{"compound": "C6H8CaN2O8S2", "space_group": "P-1", "method": "r2SCAN+rVV10", "elastic constant (C45) [GPa]": 8.6, "elastic constant (C46) [GPa]": 4.4, "elastic constant (C56) [GPa]": 2.1}
{"compound": "triclinic Mn1 O56 P16 W7", "space_group": "P1̄, No. 2", "method": "r2SCAN+U", "energy of formation [eV/atom]": -2.33}
{"compound": "cubic In4 Sb1 Te3", "space_group": "Pm3̄m, No. 221", "system": "interstitial H atom (Hᵢ)", "method": "r2SCAN+rVV10", "remark": "in a cell of 8 atoms", "binding energy of one added H atom [eV]": -0.72, "volume that one added H atom takes up [Å³]": 12.6}
{"compound": "orthorhombic As2 Ta1 W1", "space_group": "Imm2, No. 44", "method": "PBEsol", "remark": "without LO-TO splitting", "top optical phonon [cm-1]": 281}
{"compound": "P42/mnm RuIn3(001) on R-3m BaSiF6(10-10)", "method": "r2SCAN+rVV10 with HSE06 band edges", "valence offset (film less substrate) [eV]": 6.40, "conduction offset (film less substrate) [eV]": -3.36}
{"compound": "orthorhombic Br1 Cl1 Cr1 F1 In1", "space_group": "Pmm2, No. 25", "system": "AFM stacking of FM (001) layers", "method": "SOGGA", "remark": "doubtful: it includes the strain energy of another functional's geometry", "energy relative to the ferromagnetic start [meV per Cr atom]": 113.8}
{"compound": "C22H16N2", "space_group": "P-1", "method": "r2SCAN+rVV10", "gap slope with pressure [meV/GPa]": -138, "theoretical gap slope with log volume [eV]": 1.45, "theoretical least direct gap slope with log volume [eV]": 0.87, "hydrostatic bulk modulus [GPa]": 10.5}
{"compound": "monoclinic Hf1 N6 Sc5", "space_group": "C2/m, No. 12", "method": "r2SCAN", "energy of formation [eV/atom]": -2.20}